Mg₆Pd₅Sb [No. 71] by r²SCAN => Pd 4d partial density of states at the Fermi level per eV per Pd atom 0.14, Sb 5s partial density of states at the Fermi level per eV per Sb atom 0.045, Sb 5p partial density of states at the Fermi level per eV per Sb atom 0.34
La₂Cu₂Al [No. 127] by r²SCAN => La 5d partial density of states at the Fermi level per eV per La atom 0.96, La 4f partial density of states at the Fermi level per eV per La atom 0.11, Cu 3d partial density of states at the Fermi level per eV per Cu atom 0.077, Al 3p partial density of states at the Fermi level per eV per Al atom 0.57
ZrSe [No. 194] by r²SCAN => Zr 4d partial density of states at the Fermi level per eV per Zr atom 0.64, Se 4p partial density of states at the Fermi level per eV per Se atom 0.039
PtBe₁₂ [No. 139] by r²SCAN => Pt 5d partial density of states at the Fermi level per eV per Pt atom 0.18